Computed values

Crystal & Space group & System & Theory & Remark & Result \\
\hline
Cu3Ir4O12 & Im-3 & - & r2SCAN+U & - & reflectance at a wavelength of 450 nm 25 %; reflectance at a wavelength of 550 nm 24 %; reflectance at a wavelength of 633 nm 16 %; reflectance at a wavelength of 650 nm 15 % \\
CaZnGe$_{2}$N$_{4}$ & I$\bar{4}$, tetragonal & - & r2SCAN shifted to the HSE06 gap & - & long-wavelength index of refraction 2.27; high-frequency dielectric constant ε$_{∞}$ 5.15; n(589 nm) 2.35; long-wavelength birefringence 0.046; Δn at 589 nm 0.040; V$_{d}$ 20 \\
rhodonite (manganese(II) metasilicate) & - & neutral manganese vacancy, Wyckoff 2i, x = 0.03, y = 0.12, z = 0.15, manganese-rich growth & r2SCAN+U & - & change in total magnetization -5 μ_B \\
Sc$_{3}$AlSe$_{3}$S$_{3}$ & R3, rhombohedral & - & DFT-HSE06 & - & ΔE$_{f}$ -1.7 eV atom⁻¹ \\
Ca$_{2}$AlRuO$_{6}$ & C2/m, monoclinic & - & DFT-r2SCAN & - & calcium electric field gradient (V$_{zz}$) -2.23 ×10²¹ V/m²; calcium electric field gradient (EFG) asymmetry parameter 0.43; magnitude of e²qQ/h at the Ca site 2.20 MHz; highest NQR transition frequency for Ca 0.461 MHz; aluminum electric field gradient (V$_{zz}$) 0.138 ×10²¹ V/m²; aluminum electric field gradient (EFG) asymmetry parameter 0.27 \\
Na$_{3}$OsO$_{4}$(OH)$_{2}$ & P2$_{1}$/m, monoclinic & - & DFT-r2SCAN & - & modulus of rigidity 19 GPa; Young's modulus E 50 GPa \\
Na$_{2}$SnO$_{3}$ (sodium metastannate) & C2/c, monoclinic & electron transport & HSE06 with spin–orbit coupling & - & Seebeck coefficient S at T = 900 K and doping concentration 1e+18 cm⁻³ -502 μV/K; Seebeck coefficient S at T = 900 K and doping concentration 1e+19 cm⁻³ -306 μV/K; Seebeck coefficient S at T = 900 K and doping concentration 1e+20 cm⁻³ -131 μV/K \\
BiSbTe$_{3}$ & P2$_{1}$/m, monoclinic & p-type carriers & HSE06 with spin–orbit coupling & - & maximum S²σ/τ at 300 K 23 ×10¹⁰ W/(m K² s); maximum S²σ/τ at 600 K 37 ×10¹⁰ W/(m K² s); maximum S²σ/τ at 900 K 44 ×10¹⁰ W/(m K² s) \\
Sc2RhPdGa4 & Amm2 & - & DFT-r2SCAN & - & ρ × λ (worst axis) 17.3 ×10⁻¹⁶ Ω m² \\
Bi2GeSb2Te7 & P-3m1 & - & rVV10 & - & elastic tensor component C$_{33}$ 45.50 GPa; elastic tensor component C$_{44}$ 27.77 GPa; Hill-averaged Poisson ratio 0.245 \\
Zr$_{3}$Mo$_{5}$ & Im$\bar{3}$m, cubic & - & DFT (LDA) & - & atomic volume 17 Å³/atom \\
YCo$_{2}$Al & Pmma, orthorhombic & - & DFT-r2SCAN & - & ħω_p (intraband, unscreened) 3.19 eV; unscreened plasma energy (minimum over polarisation directions) 2.33 eV; lowest bulk plasmon energy 14.54 eV; fraction of incident sunlight absorbed by an opaque specimen 41 %; luminous transmittance T$_{lum}$ for a 10 nm thin film 22 %; energy width ΔE of the hyperbolic window 0.00 eV \\
Y$_{2}$ScTe$_{2}$ & P4/mbm, tetragonal & - & r2SCAN+rVV10 & - & Te 5p orbital occupancy per atom 4.4; barycentre of the filled part of the Te 5p band referenced to the Fermi energy -4.60 eV \\
TiNb2Sn & P42/mmc & - & DFT-r2SCAN & - & electronic DOS at the Fermi energy 1.15 per eV per atom \\
AgAu4Sn & F-43m & - & DFT-HSE06 & - & calculated E$_{gap}$ 0.0 eV \\
Hf2NbZn6 & P6/mmm & - & DFT-r2SCAN & - & interband part of Im ε(ω) at a photon energy of 3 eV 12; interband part of Im ε(ω) at a photon energy of 5 eV 15 \\
film of AlAsO$_{4}$(0001) [P3$_{1}$21] on AlPO$_{4}$(0001) [P3$_{1}$21] & - & - & r2SCAN+rVV10 with HSE06 band edges & - & VBO (film relative to the substrate) -0.337 eV; CBO (film relative to the substrate) -1.95 eV \\
Rb$_{2}$Nb$_{3}$O$_{5}$Cl$_{7}$ & C2/c, monoclinic & - & DFT-HSE06 & - & calculated smallest direct band-gap energy E$_{g}$,dir 3.71 eV; calculated electronic band gap E$_{g}$ with SOC included 3.69 eV \\
NiAs-type scandium monotelluride & P6$_{3}$/mmc, hexagonal & +1% isotropic strain within the (11$\bar{2}$0) plane & DFT (LDA) & without LO-TO splitting & top zone-centre optical mode 232 cm⁻¹ \\
film of Ni(111) on NaCl(110) & - & - & r2SCAN+rVV10 & this method failed a lab check: a work of adhesion's change between two substrates & reversible work per unit area to separate the interface into two free surfaces 0.65 J m-2; interfacial work of adhesion (bounded above by 2γ of the metal) 0.65 J m-2; Young–Dupré contact angle 138 deg \\
BaZrO3/Ba0.5Ca0.5Zr0.25Hf0.75O3 on BaZrO3(001) & - & - & a dielectric-dependent hybrid with spin–orbit coupling & - & VBO (first layer relative to the second layer) 0.217 eV; calculated bandgap of the first layer 5.16 eV; calculated bandgap of the second layer 5.89 eV \\
double perovskite Y$_{2}$CoMnO$_{6}$ & - & absolute temperature 600 K & r2SCAN+U & - & phonon thermal conductivity 3.4 W m⁻¹ K⁻¹; monoisotopic lattice thermal conductivity 3.4 W m⁻¹ K⁻¹; lattice thermal conductivity at a grain size of 100 nm 2.8 W m⁻¹ K⁻¹; thermal diffusivity of the lattice 0.98 mm²/s; volumetric heat capacity at constant volume 3.52 MJ/(m³ K); heat-capacity-weighted anharmonic linewidth (% of frequency) 3.9 \\
Cs$_{4}$CaMg$_{3}$F$_{12}$ & R$\bar{3}$m, rhombohedral & electron transport & HSE06 with spin–orbit coupling & - & maximum S²σ/τ at 300 K 2.8 ×10¹⁰ W/(m K² s); maximum S²σ/τ at 600 K 7.7 ×10¹⁰ W/(m K² s); maximum S²σ/τ at 900 K 14 ×10¹⁰ W/(m K² s) \\
Ag$_{3}$SbS$_{4}$ & Pmn2$_{1}$, orthorhombic & p-type carriers & r2SCAN with spin–orbit coupling & The undoped crystal's own electrons and holes change the coefficient by 10 μV/K or more up to 10¹⁸ per cm³ at 600 K and up to 10¹⁹ at 900 K, and the second set's often at heavier doping and lower temperature too. Those values, of which some even have their sign reversed, hang on the gap, and on giving electrons and holes the same relaxation time. r2SCAN usually makes a gap too narrow. HSE06 gives these bands a gap of 1.20 eV & Seebeck coefficient S at T = 600 K and doping concentration 1e+18 cm⁻³ 408 μV/K; Seebeck coefficient S at T = 600 K and doping concentration 1e+19 cm⁻³ 466 μV/K; Seebeck coefficient S at T = 600 K and doping concentration 1e+20 cm⁻³ 284 μV/K; Seebeck coefficient S at T = 600 K and doping concentration 1e+21 cm⁻³ 134 μV/K \\